Si<sub>3</sub>Ge<sub>2</sub>Sn (space group Imm2)
functional: PBEsol
unit cell volume: 276.8 Å³
number of atoms in the cell: 12